DFT results

In2LaS4 [Cmcm] by r2SCAN meta-GGA -> field gradient Vzz (La) -10.6 ×10²¹ V/m², field gradient's asymmetry (La) 1, quadrupole coupling size (La) 52.6 MHz, highest NQR line (La) 10.1 MHz, field gradient Vzz (In) -8.63 ×10²¹ V/m², field gradient's asymmetry (In) 0.15
Sc3NiPd2Al3 [P-62m] by r2SCAN meta-GGA -> quadrupole coupling size (Ni) 10.2 MHz, highest NQR line (Ni) 5.08 MHz, field gradient Vzz (Pd) 13.1 ×10²¹ V/m², field gradient's asymmetry (Pd) 0.00, quadrupole coupling size (Pd) 208 MHz, highest NQR line (Pd) 62.5 MHz
RhFeBaP2 [I-4m2] by r2SCAN meta-GGA -> lowest optical phonon at the zone centre (negative if imaginary) 86.19 cm⁻¹
CuPF6 [Fm-3m] by r2SCAN meta-GGA -> shear modulus 4.2 GPa, Young's modulus 12.1 GPa, Poisson ratio 0.45, density 3.08 g/cm³, hydrostatic bulk modulus 43.1 GPa, universal anisotropy index 1.1
KSnAsS5 [Pbam] by r2SCAN+rVV10 -> energy above hull 1 meV/atom, cohesive energy 3.46 eV/atom, density 3.13 g/cm³, formation energy with spin-orbit coupling -0.605 eV/atom
Fe3CsTe3 [P-3] by r2SCAN+rVV10 -> volume 28 Å³ per atom
Al2GaAs3 [C222] by r2SCAN meta-GGA (remark: doubtful) -> electron effective mass 0.19 electron masses
Mo2NbGe2Si4 [Fmm2] by PET-OMAD-S (machine-learned potential) -> bulk modulus 177 GPa
CuIrMg4 [I422], pressure: 10 GPa by HISS -> lowest optical phonon at the zone centre (negative if imaginary) 130.5 cm⁻¹
Rb4LiPu3O12 [Fmm2] by r2SCAN meta-GGA -> energy above hull 0.0 meV/atom, cohesive energy 4.89 eV/atom, density 6.63 g/cm³, formation energy with spin-orbit coupling -2.544 eV/atom
TbS2 [P21/c] by r2SCAN meta-GGA -> vibrational free energy (50 K) 36 meV/atom, vibrational free energy (100 K) 33 meV/atom, vibrational free energy (200 K) 16 meV/atom, vibrational free energy (298 K) -11 meV/atom, vibrational free energy (600 K) -136 meV/atom, vibrational free energy (1000 K) -360 meV/atom
LaAsO3(10-1) surface [P21/m], top layer As, then 2 O, from the bulk band edges by r2SCAN meta-GGA -> surface electron affinity 2.6 eV
Sr3Ta4O12 [Im-3m], (100) surface by r2SCAN meta-GGA -> surface energy 1.2 J/m²
InAuCuZr [F-43m] by r2SCAN meta-GGA -> states at the Fermi level 0.33 per eV per atom
Al2FeMn [I4/mmm] by r2SCAN meta-GGA -> gain of a spin spiral over the lowest collinear order 0.0 meV per magnetic atom, twist of the spin spiral 0 ° per nm, angle from collinear of the spiral's nearest spins that turn 0.00 °
MoZrHf2 [P4/mmm] by r2SCAN meta-GGA -> shear modulus 34.3 GPa, Young's modulus 93.6 GPa, Poisson ratio 0.37, density 11 g/cm³, hydrostatic bulk modulus 115 GPa, universal anisotropy index 0.58
crystalline IrRe on amorphous HfO2 by r2SCAN meta-GGA (remark: a learned potential made the glass) -> work function of the parted electrode 5.264 eV, unrelaxed work of separation 1.848 J/m²
CaHAs [Pnma] by GGA-PBEsol -> lowest optical phonon at the zone centre (negative if imaginary) 70.66 cm⁻¹
C14H8Cu2N6O [C2/c], excess electron self-trapped as a small polaron by r2SCAN+rVV10 (remark: no self-trapped carrier was found) -> trapping energy 0.00 eV
PaNaK2Se4 [P2/m] by r2SCAN+rVV10 shifted to the HSE06 gap -> computed onset above band gap 0.25 eV, onset of direct absorption at 10 per μm 2.81 eV, direct absorption at 589 nm 0.00 per μm, efficiency of an ideal solar cell 0.5 μm thick by direct absorption 10.2 %
alpha-GaN, defect pair of a Si-on-Ga substitution and a vacancy on the Ga sublattice by HSE06 hybrid DFT (remark: shallow levels aren't counted) -> highest stable charge 1 e, lowest stable charge -2 e
CsCuZnTiS4 [P2] by HSEsol -> magnetic moment 0.0 μB per atom
Cu4Sc3Y [P4/mmm] by AM05 -> computed band gap 0.0 eV
InLiTeSe [I212121] by r2SCAN+rVV10 -> energy above hull 10 meV/atom, cohesive energy 3.25 eV/atom, density 4.69 g/cm³, formation energy with spin-orbit coupling -0.874 eV/atom
CuPd2In3 [P-3m1] by r2SCAN meta-GGA -> lowest optical phonon at the zone centre (negative if imaginary) 57.54 cm⁻¹
La2Mg12Ag5 [R-3m] by r2SCAN meta-GGA -> unscreened plasma energy of free electrons 3.42 eV, least unscreened plasma energy over polarisations 3.22 eV, lowest plasmon 9.86 eV, plasmonic quality −ε1/ε2 at 633 nm 0.84, sunlight absorbed by an opaque piece 31 %, daylight through a 10 nm film 33 %
Pt2NbHfS8 [P2/m] by rev-vdW-DF2 -> density 6.381 g/cm³, mean distance to the nearest neighbour 2.443 Å, lattice constant a 8.053 Å, lattice constant b 3.561 Å, lattice constant c 8.337 Å, β of the conventional cell 92.26 °
Sn2CdMgP4(110) surface [I-4], top layer CdSnP2, then MgSnP2, from the bulk band edges by r2SCAN+rVV10 -> surface electron affinity 4.3 eV
Nb2VGe6 [C222] by r2SCAN meta-GGA -> plasma frequency 2.26 eV, rms Fermi velocity 2.93 ×10⁵ m/s, resistivity times mean free path 31.3 ×10⁻¹⁶ Ω m², lowest plasma frequency 2.05 eV, highest plasma frequency 2.38 eV, resistivity times mean free path along best axis 29.1 ×10⁻¹⁶ Ω m²
rhombohedral IrF3(10-14)/cubic BaSnO3(110) junction by r2SCAN+rVV10 with HSE06 band edges -> valence offset (film less substrate) 1.79 eV, conduction offset (film less substrate) 2.44 eV
AlGaZnSiAs4 [I-4] by HSEsol -> computed band gap 1.8 eV
Pd5PaLi2 [I4/mmm] by r2SCAN meta-GGA -> formation energy -0.6 eV per atom